When Np2AgLiO2Te2 (space group P-4m2, no. 115) is calculated with r2SCAN, the volume of the unit cell is 167.8 Å³, the number of formula units Z is 1 and the volume per atom is 20.98 Å³. When KCs5AsI3 (space group C2/m, no. 12) is calculated with r2SCAN, the volume of the unit cell (Z = 16) is 8606 Å³. When GaZnYLa (space group Imm2, no. 44) is calculated with r2SCAN, the volume of the unit cell (Z = 2) is 198.3 Å³. When WSnNaRb2Cs2O3F9 (space group R3m, no. 160) is calculated with r2SCAN, the volume of the unit cell (hexagonal axes) is 1003 Å³ and the number of atoms in the cell is 57.